At the r2SCAN meta-GGA level, Th2AmO6 in P-3m1 shows an electron density of states mass of 15 m_e, an effective density of conduction states at 300 K of 1.4e+21 per cm³, a distance to the next conduction band of its spin of 0.69 eV, a hole mass of 3.6 m_e, a hole density of states mass of 5.5 m_e and an effective density of valence states at 300 K of 3.2e+20 per cm³. At the r2SCAN meta-GGA level, monoclinic O<sub>5</sub>OsP in C2/c shows a hole mass (along c) of 0.24 m_e, a hole mass (along b) of 9.6 m_e and a hole mass (normal to the bc plane) of 16 m_e. According to HSE06 hybrid DFT, O vacancy in amorphous ZrSiO4 (remark: this method missed its lab check; a learned potential made the glass) has a standard deviation over sites of the vertical level above valence band (charge +1 to +2) of 0.86 eV, a standard deviation over sites of the vertical level above valence band (charge 0 to +1) of 0.77 eV and a standard deviation over sites of the vertical level above valence band (charge -1 to 0) of 0.14 eV. At the r2SCAN meta-GGA level, rhombohedral Au<sub>2</sub>PdPt in R3m shows an interband ε2 (3 eV) of 9.4 and an interband ε2 (5 eV) of 5.2.